Simulation summary

compound, symmetry, system, method, remark, result
SrZnTeO5, C2/c, -, r2SCAN+SOC, -, electronic band gap at the r2SCAN+SOC level 2.50 eV
GaAl3N4, Pmn21, Mg on Ga's site, r2SCAN with HSE06 band edges, further charges may be stable, number of unpaired electrons (q = 0) 1; number of unpaired electrons (q = -1) 0.00
CuPSe, "Pnma, #62", "substitutional Zn impurity at the Cu site (Zn_{Cu}), substitution level 1/8", DFT (r2SCAN), -, substitution energy -0.4 eV
Y2ScP2, P4/mbm, -, DFT (r2SCAN), -, EFG tensor eigenvalue Vzz for P 0.50 ×10²¹ V/m²; phosphorus electric field gradient (EFG) asymmetry parameter 0.57